DFT results

According to HISS, TiTaGaAl (Pmmm, #47) (remark: without LO-TO splitting) has a highest-frequency Γ mode without LO–TO splitting of 343 cm^-1.
According to r²SCAN+rVV10 with HSE06 band edges, the TiC(100)/single-layer ZrNCl contact (remark: this method failed a lab check: a barrier's change between two contacts, against spectra) has a Schottky barrier to the conduction band of 0.213 eV and a Schottky barrier to the valence band of 2.67 eV.
At the DFT (r2SCAN) level, Al alloyed with F (T = 650 K) shows a Gibbs free energy of grain boundary segregation of -0.759 eV, an E_seg,min of -0.688 eV and a misfit volume ΔV of 4.63 Å^3.
At the hybrid DFT (HSE06) level, arsenic on the aluminum site (As_Al) in wurtzite AlAs (remark: further charges may be stable) shows an ε(+2/+1) − Ev of 0.56 eV, an Ec − ε(+2/+1) of 1.83 eV, an ε(+1/0) − Ev of 0.99 eV, an Ec − ε(+1/0) of 1.40 eV, an ε(0/−2) − Ev of 2.17 eV and an Ec − ε(0/−2) of 0.22 eV.